Calculated properties

## Ti21N23 in P4/mmm
r²SCAN results
formation enthalpy: -1.84 eV atom⁻¹

## bismuth iridate pyrochlore
PBEsol results
elastic shear modulus: 88 GPa
Young's modulus of elasticity: 231 GPa

## CuAlCOCl4 in P-1, electrons
r²SCAN + SOC results
remark: The electrons are so heavy that they may hop rather than move in bands, which the calculation assumes
Seebeck coefficient α for a doping density of 1e+18/cm³ at 900 K: -849 μV K⁻¹
Seebeck coefficient α for a doping density of 1e+19/cm³ at 900 K: -650 μV K⁻¹
Seebeck coefficient α for a doping density of 1e+20/cm³ at 900 K: -452 μV K⁻¹
Seebeck coefficient α for a doping density of 1e+21/cm³ at 900 K: -252 μV K⁻¹

## Ru4RhAl5 in P4/mmm
r²SCAN results
resistivity ρ at 300 K: 9.0 micro-ohm cm

## Pt2GeO6 in C2/m
r²SCAN+rVV10 shifted to the HSE06 gap results
refractive index n (λ → ∞): 2.36
high-frequency dielectric constant: 5.56
refractive index n (λ = 589 nm): 2.45
zero-frequency electronic birefringence Δn(0): 0.503
birefringence (λ = 589 nm): 0.557
Abbe value: 21

## LiHSO4 in P21/c
r²SCAN+rVV10 results
remark: without LO-TO splitting
highest optical phonon frequency at Γ: 3056 cm-1

## ZrVAl2 in I4/mmm, at the lattice parameters of TiVAl2
PBEsol results
minimum optical phonon frequency ω_min at the Γ point (imaginary modes negative): 137.8 cm-1
phonon contribution to the basal-plane electrical resistivity at 300 K: 20.00 micro-ohm cm
phonon contribution to the c-axis resistivity at 300 K: 22.91 micro-ohm cm
electron-phonon coupling constant λ: 0.459
average distance an electron travels between collisions at 300 K: 6.123 nm

## MnCo3Zn in Cmcm
r²SCAN results
net magnetization: 1.61 T
spin polarisation at the Fermi level: -47 %

## SmZnPO in R-3m, at 600 K
r²SCAN results
phonon frequency below which 50% of the heat is carried for a grain size of 100 nm: 73 cm-1
phonon frequency below which 90% of the heat is carried for a grain size of 100 nm: 139 cm-1

## LaNiZn in P-62m, (10-10) surface, ending in La over Ni
r²SCAN results
Δz of surface La (positive away from the slab center): -0.19 angstrom

## Ba2GeAs2 in P21/c, self-trapped hole
r²SCAN+rVV10 results
remark: no self-trapped carrier was found
self-trapping energy EST: 0.00 eV

## Na2PdP2O7 in C2/c
r²SCAN results
√⟨u²⟩ per Cartesian component for Na at 0 K: 0.065 angstrom
√⟨u²⟩ per Cartesian component for Pd at 0 K: 0.038 angstrom
√⟨u²⟩ per Cartesian component for P at 0 K: 0.042 angstrom
√⟨u²⟩ per Cartesian component for O at 0 K: 0.060 angstrom

## Cu16Cd7ZnO32 in I-4
PBEsol results
K0: 144 GPa

## Pd3Cu13 in Amm2, Cu_Pd[0] (next to 11 Cu and 1 Pd), 32-atom host supercell
PBEsol results
density of states within about 0.4 eV of the Fermi energy: 0.310 states/eV per atom

## ZnGaAlTe4 in I-4
r²SCAN and r²SCAN+rVV10 results
remark: signs depend on the cell's orientation
electro-optic coefficient r63: -4.18 pm/V
electro-optic coefficient r41: -4.05 pm/V
electro-optic coefficient r51: 0.54 pm/V
electro-optic coefficient r13: 0.49 pm/V

## Mg4ZnSe5 in R3m
r²SCAN+rVV10 and r²SCAN results
frequency of the most intense Raman mode: 55 cm-1
area percentage of the strongest Raman peak: 32
absolute Raman efficiency of the dominant peak: 23 ×10⁻⁹ per cm per sr
Raman scattering efficiency integrated over the whole spectrum: 70 ×10⁻⁹ per cm per sr
average high-frequency dielectric constant ε∞: 4.64

## C14H18O2 in P-1
r²SCAN+rVV10 results
E(VB) − E(VB−1): 0.02 eV

## Cd3In in Cmcm
r²SCAN+rVV10, from the Fermi surface results
average Drude plasma frequency: 7.46 eV

## pyrite-type CdS2 in Pa-3, temperature: 900, bands: hse06, carriers: electrons, doping: 19
AMSET (r²SCAN's bands fitted to HSE06's, with spin-orbit coupling) results
relative contribution of polar optical phonons to electron scattering in the pure crystal at 900 K: 95 %
1/τ_POP (electrons, pure crystal, 900 K): 402.6 per ps
electron conductivity σn at 900 K (10¹⁹ electrons/cm³, AMSET): 12 S/cm
S (AMSET, ne = 10¹⁹ cm⁻³, T = 900 K): -543 μV K⁻¹

## CoTaO4 in P2/c
r²SCAN+U results
electron effective mass at 22° from [101]: 1.3 mₑ
electron effective mass along b: 1.8 mₑ
electron effective mass at 17° from [10−1]: 4.7 mₑ

## Ca2ZrS4 in Pbam
r²SCAN results
second-order elastic constant C44: 39.8 GPa
second-order elastic constant C55: 34.6 GPa
second-order elastic constant C66: 34.3 GPa

## AlZr6N4 in Cmcm
r²SCAN results
phonon-limited resistivity at 300 K along the most conductive direction (r2SCAN): 38.48 micro-ohm cm

## V4AgGaC2 in P-6m2
r²SCAN results
elastic shear modulus: 97.3 GPa
Young's modulus of elasticity: 247 GPa
negative ratio of transverse to axial strain: 0.27
crystal density: 6.93 g cm⁻³
bulk modulus under hydrostatic loading: 176 GPa
universal anisotropy factor AU: 0.36

## ScHfAu in P4mm
r²SCAN results
Sc 3d projected DOS at the Fermi level (states/eV per Sc atom): 0.87
Hf 5d projected DOS at the Fermi level (states/eV per Hf atom): 0.70
Au 5d projected DOS at the Fermi level (states/eV per Au atom): 0.088

## GaCrMoO6 in P42nm
HSE06 results
calculated Eg: 2.25 eV

## Ni2VGe in P21/m
r²SCAN results
second-order elastic constant C44: 105 GPa
second-order elastic constant C55: 34.2 GPa
second-order elastic constant C66: 98.9 GPa
second-order elastic constant C15: -10.0 GPa
second-order elastic constant C25: 13.7 GPa
second-order elastic constant C35: 9.4 GPa

## rhombohedral Pt3Te4(0001)/hexagonal In2Se3(10-10) Schottky contact
r²SCAN+rVV10 with HSE06 band edges results
remark: this method failed a lab check: a barrier's change between two metals on one substrate
Schottky barrier to the conduction band: 0.77 eV
Schottky barrier to the valence band: 1.09 eV

## trigonal SrZn2P2(0001)/cubic SrF2(111)
r²SCAN+rVV10 results
interface separation energy: 0.910 J/m²
shortest film–substrate distance: 2.13 angstrom
dipole potential step across the interface: 1.43 eV

## Cu2NiAlSe4 in I-4
r²SCAN results
elastic shear modulus: 26 GPa
Young's modulus of elasticity: 69 GPa

## RaUO4 in Pbcm
r²SCAN results
energy above the convex hull: 0.0 meV/atom
crystal binding energy relative to isolated atoms: 6.44 eV atom⁻¹
crystal density: 8.63 g cm⁻³
E_form (SOC): -3.429 eV atom⁻¹

## Cs2NaPuF6 in Fm-3m
r²SCAN results
magnitude of the Pu spin magnetic moment with spin-orbit coupling: 4.20 μB
net spin magnetisation including spin-orbit coupling: 4.85 μB per formula unit

## Be2TeS in I-42d
HSE06+D3 results
magnetic moment: 0.00 μ_B/atom